DFT results

Compound; Space group; Theory; Result
WSe3; Pm-3m; rSCAN; cell volume (4 atoms) 117.9 Å³
TiAuZnAl; Pmmm, #47; GGA-PBEsol; "cell volume 61.37 Å³; number of atoms in the cell 4"
CS₂; P4₂/mnm, #136; r2SCAN+rVV10; cell volume (Z = 2) 156.8 Å³
Ag3TlGa2Se6; I-4; r²SCAN; cell volume (48 atoms) 1262 Å³
Ag₂Se₂O₇; C2/m, #12; r²SCAN; cell volume (Z = 2) 333.5 Å³
Fe₃Sn; P6₃/mmc, #194; r²SCAN; "cell volume 113.3 Å³; number of atoms in the cell 8; volume per atom 14.16 Å³"
LaBiTi₂O₆; R32, #155; RPBE; cell volume (hexagonal axes, 30 atoms) 384.2 Å³
SbAl3N4; P-43m; DFT-LDA; "cell volume (8 atoms) 96.05 Å³; volume per atom 12.01 Å³"
GeC; Iba2, #45; r2SCAN+rVV10+SOC; "cell volume 183.4 Å³; number of atoms in the cell 16"
Mg₃ZnCd₂S₃Se₃; Cm, #8; PET-OMAD-S (machine-learned potential); cell volume (24 atoms) 584.5 Å³
BiBO₃; P2/c, #13; HSE06+D3; cell volume (10 atoms) 126.8 Å³
LiTiIrSn; F-43m, #216; mBEEF; cell volume (16 atoms) 241.1 Å³
WO3; P2/c; r²SCAN; "cell volume 215.8 Å³; number of atoms in the cell 16"
AgHg₂InSe₄; I-42m, #121; r²SCAN; cell volume (Z = 2) 462.0 Å³
TlYHgF₆; P312, #149; r²SCAN; "cell volume 178.2 Å³; number of atoms in the cell 9"
ordered In₂Te₃.₅Se₁.₅; Pm, #6; r2SCAN+rVV10; "cell volume 447.6 Å³; number of atoms in the cell 14; volume per atom 31.97 Å³"